Simulation summary

W(110)/SrMoO3(110) interface / r²SCAN+rVV10 (remark: this method failed its lab check) / work of separation W_sep 2.97 J/m² / metal–substrate work of adhesion W_a (not exceeding 2σ_metal) 2.97 J/m² / θ_c 104 °
cubic ZrMo2(110)/TiO2(100) (P4_2/mnm) interface / r²SCAN+rVV10 (remark: this method failed a lab check: work of separation) / work of separation W_sep 2.70 J/m²
cubic Pd(100)/cubic TiN(100) interface / r²SCAN+rVV10 / work of separation W_sep 2.63 J/m² / shortest film–substrate distance 2.17 angstrom / contact potential difference Φ(Pd) − Φ(TiN) 2.42 eV
hexagonal MoS2(0001)/hexagonal WSe2(0001) interface, fit 2 / r²SCAN+rVV10 / work of separation W_sep 0.311 J/m² / shortest film–substrate distance 3.42 angstrom / interfacial dipole 0.171 eV
hexagonal AlN(0001)A/rhombohedral B6As(0001) interface / r²SCAN+rVV10 / work of separation W_sep 2.80 J/m² / shortest film–substrate distance 1.38 angstrom / interfacial dipole 0.593 eV
tetragonal MnIr(110)/trigonal Nd2O2S(0001) interface / r²SCAN+rVV10 (remark: this method failed a lab check: work of separation) / work of separation W_sep 1.67 J/m²
hexagonal NbAu2(10-10)/rhombohedral PdCoO2(01-12) interface / r²SCAN+rVV10 / work of separation W_sep 3.77 J/m² / shortest film–substrate distance 1.93 angstrom / contact potential difference Φ(NbAu2) − Φ(PdCoO2) -1.07 eV
hexagonal Ba4Ta2O9(0001)/tetragonal Cu2HgSiTe4(103) interface / r²SCAN+rVV10 / work of separation W_sep 0.61 J/m² / shortest film–substrate distance 1.62 angstrom / interfacial dipole -2.26 eV
Fm-3m SrO(100) on P-3m1 SnS2(0001) / r²SCAN+rVV10 / work of separation W_sep 0.401 J/m² / shortest film–substrate distance 3.19 angstrom / interfacial dipole -1.30 eV
cubic FeSi(100)/tetragonal FeGa3(001) interface / r²SCAN+rVV10 / work of separation W_sep 3.14 J/m² / shortest film–substrate distance 2.25 angstrom / interfacial dipole 0.58 eV
hexagonal AgCoO2(10-10)/cubic SrTiO3(110) interface / r²SCAN+rVV10 / work of separation W_sep 0.778 J/m² / shortest film–substrate distance 2.05 angstrom / interfacial dipole 0.811 eV
V(110)/Mo2N(100) interface / r²SCAN+rVV10 (remark: this method failed its lab check) / work of separation W_sep 4.90 J/m² / metal–substrate work of adhesion W_a (not exceeding 2σ_metal) 4.90 J/m² / θ_c 47 °
Pbam Ca2SnO4(010) on Pm-3m SrZrO3(110) / r²SCAN+rVV10 / work of separation W_sep 1.90 J/m² / shortest film–substrate distance 2.04 angstrom / interfacial dipole 0.75 eV
orthorhombic Sr2Nb2O7(010)/tetragonal BaTiO3(110) interface / r²SCAN+rVV10 / work of separation W_sep 1.07 J/m² / shortest film–substrate distance 2.40 angstrom / interfacial dipole -0.228 eV
tetragonal RuO2(101)/trigonal La2O3(0001) interface / r²SCAN+rVV10 (remark: this method failed a lab check: work of separation) / work of separation W_sep 1.49 J/m²
hexagonal NbAu2(11-20)/tetragonal Cu2CdGeSe4(001) interface / r²SCAN+rVV10 (remark: this method failed a lab check: work of separation) / work of separation W_sep 1.65 J/m²